Calculated properties

Sr₃Rh₄Bi₄ (I4̄3m); r2SCAN+rVV10; Rh–Bi nearest-neighbor distance: 2.62 Å; Sr–Bi nearest-neighbor distance: 3.40 Å
Ca₂Mg₆Ge₃ (P6̄2m); DFT (r2SCAN); Mg–Ge nearest-neighbor distance: 2.63 Å; Ca–Mg nearest-neighbor distance: 3.37 Å
MnTi(SO₄)₃ (R3c); r2SCAN+U; S–O nearest-neighbor distance: 1.45 Å; Ti–O nearest-neighbor distance: 1.94 Å; Mn–O nearest-neighbor distance: 2.14 Å
PdAg₅Au₂ (Cm); DFT (r2SCAN); shortest Ag–Ag distance: 2.84 Å; Pd–Ag nearest-neighbor distance: 2.86 Å; Ag–Au nearest-neighbor distance: 2.87 Å; Pd–Au nearest-neighbor distance: 2.87 Å
Na₅CuO₂S (P4/mmm); DFT (r2SCAN); Cu–O nearest-neighbor distance: 1.78 Å; Na–O nearest-neighbor distance: 2.26 Å; Na–S nearest-neighbor distance: 2.98 Å
Ba₆Bi₂ON (Fm3̄m); r2SCAN+rVV10; Ba–N nearest-neighbor distance: 2.71 Å; Ba–O nearest-neighbor distance: 2.75 Å; Ba–Bi nearest-neighbor distance: 3.86 Å
Sr₂ZnIn₈ (P4/mmm); DFT (r2SCAN); Zn–In nearest-neighbor distance: 2.88 Å; shortest In–In distance: 3.04 Å; Sr–In nearest-neighbor distance: 3.35 Å
Ca₃Au₃Ga (C2/m); DFT (r2SCAN); Au–Ga nearest-neighbor distance: 2.55 Å; shortest Au–Au distance: 2.82 Å; Ca–Au nearest-neighbor distance: 3.08 Å
SrRhSn₅ (P4/mmm); DFT (r2SCAN); Rh–Sn nearest-neighbor distance: 2.80 Å; Sr–Sn nearest-neighbor distance: 3.35 Å
Ti4NbCo (C2/m); DFT (r2SCAN); Ti–Co nearest-neighbor distance: 2.52 Å; Ti–Nb nearest-neighbor distance: 2.76 Å
CrNiAl₂ (P4/mmm); DFT (r2SCAN); Cr–Al nearest-neighbor distance: 2.57 Å; Ni–Al nearest-neighbor distance: 2.57 Å
KAuGeS₃ (P2₁/c); r2SCAN+rVV10; Ge–S nearest-neighbor distance: 2.21 Å; Au–S nearest-neighbor distance: 2.30 Å; K–S nearest-neighbor distance: 3.19 Å
LaNiGeN (P4/nmm); DFT (r2SCAN); Ge–N nearest-neighbor distance: 1.92 Å; Ni–Ge nearest-neighbor distance: 2.33 Å; La–N nearest-neighbor distance: 2.43 Å
CaCu₃Ga₂Ta₂O₁₂ (Pn3̄); r2SCAN+U; Cu–O nearest-neighbor distance: 1.98 Å; Ga–O nearest-neighbor distance: 1.98 Å; Ta–O nearest-neighbor distance: 1.99 Å; Ca–O nearest-neighbor distance: 2.63 Å
ordered AcMg₀.₇₅Cd₀.₂₅ (P4/mmm); DFT (r2SCAN); Ac–Cd nearest-neighbor distance: 3.54 Å; Ac–Mg nearest-neighbor distance: 3.55 Å
Sr₄Mg (I4/mmm); DFT (r2SCAN); Sr–Mg nearest-neighbor distance: 3.63 Å; shortest Sr–Sr distance: 4.08 Å
double perovskite Pr₂MgIrO₆; DFT (r2SCAN); Ir–O nearest-neighbor distance: 1.99 Å; Mg–O nearest-neighbor distance: 2.04 Å; Pr–O nearest-neighbor distance: 2.40 Å
Y3Sc4Pt4 (Immm); DFT (r2SCAN); Sc–Pt nearest-neighbor distance: 2.66 Å; Y–Pt nearest-neighbor distance: 3.05 Å
Li₂SrNpF₈ (C2); r2SCAN+U; Li–F nearest-neighbor distance: 1.89 Å; Np–F nearest-neighbor distance: 2.24 Å; Sr–F nearest-neighbor distance: 2.45 Å
Sr₂PbMnO₆ (P2₁/c); r2SCAN+U; Mn–O nearest-neighbor distance: 1.92 Å; Pb–O nearest-neighbor distance: 2.15 Å; Sr–O nearest-neighbor distance: 2.50 Å
YbZn₂As₂ (P3̄m1); DFT (r2SCAN); Zn–As nearest-neighbor distance: 2.51 Å; Yb–As nearest-neighbor distance: 2.96 Å
Lu6IrO12 (R-3); DFT (r2SCAN); Ir–O nearest-neighbor distance: 1.94 Å; Lu–O nearest-neighbor distance: 2.14 Å
CeNBr (P4/nmm); r2SCAN+rVV10; Ce–N nearest-neighbor distance: 2.27 Å; Ce–Br nearest-neighbor distance: 3.23 Å
BiMgO₃ (Pnma); DFT (r2SCAN); Mg–O nearest-neighbor distance: 2.06 Å; Bi–O nearest-neighbor distance: 2.15 Å
RbNiI₃ (P6₃/mmc); r2SCAN+U+rVV10; Ni–I nearest-neighbor distance: 2.77 Å; Rb–I nearest-neighbor distance: 3.93 Å
TlPbAlF₆ (Imma); DFT (r2SCAN); Al–F nearest-neighbor distance: 1.79 Å; Pb–F nearest-neighbor distance: 2.41 Å; Tl–F nearest-neighbor distance: 2.76 Å
Ca3BiP (C2/c); r2SCAN+rVV10; Ca–P nearest-neighbor distance: 2.75 Å; Ca–Bi nearest-neighbor distance: 3.19 Å
VCl₃·6H₂O (P2₁/c); r2SCAN+U+rVV10; O–H nearest-neighbor distance: 0.97 Å; V–O nearest-neighbor distance: 2.00 Å; H–Cl nearest-neighbor distance: 2.05 Å
Ce5Si4 (P41212); DFT (r2SCAN); shortest Si–Si distance: 2.44 Å; Ce–Si nearest-neighbor distance: 2.98 Å
PaCoGeH (P6̄m2); DFT (r2SCAN); Co–H nearest-neighbor distance: 1.83 Å; Co–Ge nearest-neighbor distance: 2.41 Å; Pa–H nearest-neighbor distance: 2.41 Å
La8Ag2C (C2/m); DFT (r2SCAN); La–C nearest-neighbor distance: 2.60 Å; La–Ag nearest-neighbor distance: 3.17 Å
cubic barium tin oxide (Pm3̄m); DFT (r2SCAN); Sn–O nearest-neighbor distance: 2.07 Å; Ba–O nearest-neighbor distance: 2.92 Å